First-principles data

At the r²SCAN level, Mn3FeNi6 (C2/m, #12) shows a conventional cell volume of 231.4 Å³ and a number of formula units Z of 2.

At the PBE level, Li5CdSnBi (R3m, #160) shows a volume of the unit cell (hexagonal axes) of 468.7 Å³ and a number of atoms in the cell of 24.

At the r2SCAN+rVV10 level, Mo3WSe8 (Imm2, #44) shows a volume of the unit cell of 497.7 Å³ and a number of formula units Z of 2.

According to HISS, Nb2AsP (Pmc21, #26) has a volume of the unit cell of 135.7 Å³ and a number of formula units Z of 2.

At the PBEsol level, TaVS5 (I4mm) shows a volume of the conventional unit cell of 432.9 Å³ and a number of atoms in the cell of 14.

At the r²SCAN level, RbPd2HgTl (I-4m2, #119) shows a unit cell volume of 257.2 Å³ and a number of atoms in the cell of 10.

According to HSE06, 1T-SnSe2 (P-3m1) has a volume of the conventional unit cell (Z = 1) of 87.87 Å³.

According to PET-OMAD-S (machine-learned potential), YCuAs2 (P4/nmm) has a unit-cell volume (Z = 2) of 144.8 Å³.

At the PBEsol level, CaIn (I4/mmm, #139) shows a conventional cell volume (16 atoms) of 436.9 Å³.

According to PBEsol, V6Sn2C (P-3m1) has a cell volume V of 124.4 Å³, a number of formula units Z of 1 and a volume per atom of 13.82 Å³.

According to SevenNet-0 (machine-learned potential), Zn2SnGeO6 (R3) has a volume of the conventional unit cell (hexagonal axes, 30 atoms) of 333.8 Å³.

At the r²SCAN level, TaRh3H (Pm-3m, #221) shows a cell volume V of 60.10 Å³, a number of formula units Z of 1 and a volume per atom of 12.02 Å³.

At the PET-OMat-S (machine-learned potential) level, ScAlN2 (P2/m) shows a unit cell volume of 120.8 Å³ and a number of atoms in the cell of 12.

According to LDA, bcc indium has a cell volume V of 49.04 Å³ and a number of atoms in the cell of 2.

At the r²SCAN level, Ca2La2Pd2CuAg (Cm, #8) shows a conventional cell volume of 405.1 Å³ and a number of atoms in the cell of 16.

According to MACE-MPA-0 (machine-learned potential), Hf2GeO6 (Immm, #71) has a cell volume of 186.2 Å³, a number of atoms in the cell of 18 and a volume per atom of 10.35 Å³.